r2SCAN meta-GGA predicts that P2 Pd1 Rh1 Sr1 in No. 119 has a unit cell volume (Z = 2) of 170.6 Å³.
HSE12 gives Al2 Ca1 S4 in No. 111 a unit cell volume of 173.8 Å³ and a number of formula units Z of 1.
r2SCAN meta-GGA gives Na1 Pt1 S3 U1 in No. 63 a unit cell volume of 521.3 Å³ and a number of atoms in the cell of 24.
SevenNet-0 (machine-learned potential) gives Ge3 Si1 in No. 160 a unit cell volume (hexagonal axes, 12 atoms) of 271.7 Å³ and a volume per atom of 22.64 Å³.
r2SCAN+U predicts that MnAl2(PO4)2(OH)2·8H2O in P-1 has a unit-cell volume (41 atoms) of 336.6 Å³ and a volume per atom of 8.210 Å³.
DFT (PBE) gives Au1 In3 in No. 123 a unit-cell volume (Z = 1) of 98.68 Å³.
r2SCAN meta-GGA predicts that Au1 Sb2 in No. 205 has a unit cell volume (Z = 4) of 305.4 Å³.
DFT (PBE) gives TaNbCSi in R3m a cell volume V (hexagonal axes) of 170.5 Å³, a number of formula units Z of 3 and a volume per atom of 14.20 Å³.
PBE+D3(BJ) gives AuLi3 in Fm-3m a cell volume V of 228.4 Å³ and a number of atoms in the cell of 16.
r2SCAN meta-GGA gives N1 Ti3 in No. 65 a cell volume (8 atoms) of 109.5 Å³ and a volume per atom of 13.69 Å³.
PET-OMat-S (machine-learned potential) gives Al5 Ni2 Pt2 Si3 in No. 42 a conventional cell volume of 748.8 Å³, a number of formula units Z of 4 and a volume per atom of 15.60 Å³.
SG4 predicts that Ti1 W1 in No. 139 has a volume of the unit cell (Z = 8) of 253.1 Å³.